First-principles data

Q: What does r2SCAN+rVV10 give for SrPbF6 (space group R-3)?
A: The bulk modulus B is 56 GPa.

Q: What does r2SCAN+U give for CrReO4F2 (space group P1)?
A: The V/N is 12.3 Å^3/atom.

Q: What does DFT (PBEsol) give for MoZrC2 (space group #187)?
A: The V/N is 11.2 Å^3/atom.

Task: estimate the HSE06 hybrid DFT result for MnCaO2 (space group #166).
Answer: net magnetization 0.00 μB/atom

Q: What does r2SCAN+rVV10 give for Zn2SbP2I (space group #15)?
A: The orientation-averaged dn/dp is 11.25 10⁻³ per GPa, the maximum stress-optic coefficient is 17.42 per TPa, the maximum acousto-optical figure of merit n⁶p²/(ρv³) for longitudinal sound waves is 9.22 10⁻¹⁵ s³/kg and the highest value of the Brillouin figure n⁷p²/(ρv) is 902 10⁻⁹ m² s/kg.

Task: estimate the r2SCAN+U result for NbTlF6 (space group #225) (spin-unpolarized).
Answer: crystal density 3.26 g/cm3

Task: estimate the r2SCAN meta-GGA result for Au6CaGe2 (space group #123).
Answer: solar absorptance α_s (flat surface) 35 %, Q_LSP (−ε′/ε″) at 633 nm 0.37, reflectance at 633 nm 63 %, visible light transmittance of a film 10 nm thick 26 %, difference in %R between polarizations (λ = 633 nm) 15 points and plasma frequency anisotropy ω_p,mid/ω_p,max along the principal axes 1

Task: estimate the DFT (PBEsol) result for Na4H3Cl (space group #221).
Answer: orientationally averaged electronic relative permittivity ε_r,∞ 3.019, mean long-wavelength refractive index 1.738 and birefringence n_∥ − n_⊥ relative to the optic axis 0.000

Task: estimate the r2SCAN meta-GGA result for Fe3AsP2 (space group #14).
Answer: crystal density 6.94 g/cm3, energy relative to the most stable decomposition products 23 meV atom⁻¹, E_coh 4.26 eV/atom and density of states at the Fermi level 0.13 per eV per atom

Q: What does DFT (PBE) give for Ni3Th7 (space group #186)?
A: The net magnetization is 0.00 μB/atom.

Task: estimate the HSE06 hybrid DFT result for OsSeS (space group #198).
Answer: calculated bandgap energy 0.62 eV

Task: estimate the r2SCAN meta-GGA result for Tl2IBr (space group R-3m).
Answer: r2SCAN electronic dielectric constant 5.20

Q: What does r2SCAN meta-GGA give for B2 CuY (1 1 0) (d_slab = 14.7 Å)?
A: The D(E) averaged from about 0.2 eV below to about 0.2 eV above E_F is 0.731 states/eV per atom.

Q: What does PBE+D3(BJ) give for a sheet of indium monoselenide (InSe) (space group #160) (3-layer)?
A: The surface ionization energy is 5.47 eV.

Task: estimate the r2SCAN meta-GGA result for FeEu2N2H2 (space group #139).
Answer: enthalpy of formation -0.81 eV/atom

Task: estimate the r2SCAN meta-GGA result for PdCdCs2Br6 (space group #225).
Answer: enthalpy of formation -1.26 eV/atom